First-principles data

Compound  Symmetry  Method  Result
LaB$_{2}$C$_{2}$  P4/mbm, #127  r2SCAN+rVV10  conventional cell volume (10 atoms) 115.5 Å³
ringwoodite (Mg$_{2}$SiO$_{4}$)  -  AM05  conventional cell volume 529.1 Å³; number of formula units Z 8
Rb$_{3}$U$_{2}$HfTe$_{6}$  C2/m, #12  r2SCAN+rVV10  unit cell volume (Z = 2) 869.8 Å³
Ca$_{3}$Sn$_{2}$  P4$_{3}$2$_{1}$2, #96  r2SCAN  conventional cell volume (20 atoms) 605.4 Å³; volume per atom 30.27 Å³
SnGe$_{7}$  P3m1, #156  PBEsol  conventional cell volume 194.0 Å³; number of formula units Z 1; volume per atom 24.25 Å³
HfTiC$_{2}$  P4/mmm, #123  LDA  unit cell volume 43.80 Å³; number of formula units Z 1
LiSr3Tl  Pmmn  r2SCAN+rVV10  unit-cell volume 393.0 Å³; number of formula units Z 2
Sr$_{3}$Au$_{4}$Zn$_{2}$In$_{2}$  P$\bar{3}$m1, #164  r2SCAN  volume of the conventional unit cell (Z = 1) 285.0 Å³
C$_{6}$H$_{2}$Ga$_{2}$Cl$_{2}$O$_{4}$  P$\bar{1}$, #2  HSE06+D3  volume of the unit cell (Z = 1) 213.9 Å³
Ti$_{3}$B$_{4}$C  P6$_{3}$/mmc, #194  r2SCAN  volume of the unit cell (Z = 2) 143.0 Å³
GeSc$_{2}$Se$_{2}$Te$_{2}$  C2, #5  PET-OMat-S (machine-learned potential)  cell volume V (28 atoms) 757.9 Å³
Ba$_{7}$B$_{30}$  P4/mmm, #123  r2SCAN  volume of the unit cell 498.0 Å³; number of atoms in the cell 37
YLu$_{2}$AlLa$_{12}$O$_{4}$  Pmm2, #25  MACE-MPA-0 (machine-learned potential)  unit cell volume 543.1 Å³; number of formula units Z 1; volume per atom 27.16 Å³
B$_{4}$NP$_{3}$  P3m1, #156  vdW-DF3-opt2  unit cell volume (Z = 1) 82.44 Å³
CuNiMnSe$_{4}$  Imma, #74  r2SCAN  unit-cell volume 540.4 Å³; number of formula units Z 4; volume per atom 19.30 Å³
La$_{2}$GaSe  R$\bar{3}$m, #166  HSE06  unit cell volume (hexagonal axes) 357.6 Å³; number of formula units Z 3; volume per atom 29.80 Å³
CsYBiH  P3m1, #156  LDA  cell volume V (4 atoms) 138.9 Å³; volume per atom 34.72 Å³
Ti$_{3}$Co$_{2}$Al$_{3}$  P$\bar{6}$2m, #189  r2SCAN  unit cell volume (Z = 1) 117.0 Å³; volume per atom 14.62 Å³
Au$_{3}$Ga$_{2}$B  Pmm2, #25  HSE06  conventional cell volume (Z = 1) 97.51 Å³
Ag$_{5}$CuSn$_{2}$  Pmm2, #25  PBE  unit-cell volume 149.5 Å³; number of formula units Z 1; volume per atom 18.69 Å³
MgZnSe2  P-4m2  PBEsol  volume of the unit cell 97.06 Å³; number of formula units Z 1
In$_{3}$S$_{2}$  R$\bar{3}$m, #166  PET-OMat-S (machine-learned potential)  unit cell volume (hexagonal axes) 384.2 Å³; number of atoms in the cell 15
alpha-ThSi2-type LaSi$_{2}$  -  HSE06+D3  volume of the conventional unit cell (Z = 4) 247.8 Å³
Rb2NaNF6  Fm-3m  PET-MAD-S 1.6 (machine-learned potential)  unit cell volume (40 atoms) 557.3 Å³
Y$_{4}$PtAu$_{3}$Sn$_{4}$  P$\bar{4}$3m, #215  PBEsol  unit cell volume 290.9 Å³; number of atoms in the cell 12
ordered Ge$_{0.75}$Sn$_{0.25}$  Pmn2$_{1}$, #31  GFN1-xTB (tight binding)  cell volume 208.2 Å³; number of atoms in the cell 8; volume per atom 26.03 Å³
La$_{6}$MoO$_{12}$  R$\bar{3}$, #148  r2SCAN  unit-cell volume (hexagonal axes, 57 atoms) 912.1 Å³
NaRuP  P4/nmm, #129  r2SCAN+rVV10  volume of the unit cell (6 atoms) 104.5 Å³; volume per atom 17.41 Å³
Sc3InN4  Pm-3m  LDA  cell volume 89.85 Å³; number of formula units Z 1; volume per atom 11.23 Å³
Pt$_{2}$PdSe$_{6}$  P$\bar{3}$1m, #162  HSE06+D3(BJ)  volume of the unit cell 170.0 Å³; number of formula units Z 1
Mg$_{3}$Zn$_{3}$SnO$_{8}$  C2/m, #12  rigid-ion Morse (force field)  conventional cell volume 312.1 Å³; number of formula units Z 2
SnBrF$_{3}$  P4/nmm, #129  rev-vdW-DF2  unit-cell volume 198.9 Å³; number of formula units Z 2